r²SCAN+rVV10 shifted to the HSE06 gap run on SrH2Br4 [I-42d, #122] finished: photon energy hν at the 1 per micron onset of direct absorption = 5.67 eV, calculated blueshift of the absorption onset from the bandgap = 0.28 eV, photon energy hν at the 10 per micron onset of direct absorption = 6.09 eV, direct absorption coefficient at 589 nm = 0.00 per μm, ideal solar cell efficiency for a 0.5 μm thick absorber with direct absorption only = 0.0 %
r²SCAN shifted to the HSE06 gap run on beta-AgVO3 [C2/m, #12] finished: photon energy hν at the 1 per micron onset of direct absorption = 3.42 eV, calculated blueshift of the absorption onset from the bandgap = 0.10 eV, photon energy hν at the 10 per micron onset of direct absorption = 3.59 eV, direct absorption coefficient at 589 nm = 0.00 per μm, ideal solar cell efficiency for a 0.5 μm thick absorber with direct absorption only = 1.6 %
r²SCAN+rVV10 shifted to the HSE06 gap run on Fr3PtH5 [P4/mbm] finished: photon energy hν at the 1 per micron onset of direct absorption = 3.51 eV, calculated blueshift of the absorption onset from the bandgap = 0.89 eV, photon energy hν at the 10 per micron onset of direct absorption = 3.92 eV, direct absorption coefficient at 589 nm = 0.00 per μm, ideal solar cell efficiency for a 0.5 μm thick absorber with direct absorption only = 1.3 %
r²SCAN+rVV10 shifted to the HSE06 gap run on RbPb2Br5 [I4/mcm, #140] finished: photon energy hν at the 1 per micron onset of direct absorption = 4.12 eV, calculated blueshift of the absorption onset from the bandgap = 0.30 eV, photon energy hν at the 10 per micron onset of direct absorption = 4.30 eV, direct absorption coefficient at 589 nm = 0.00 per μm, ideal solar cell efficiency for a 0.5 μm thick absorber with direct absorption only = 0.0 %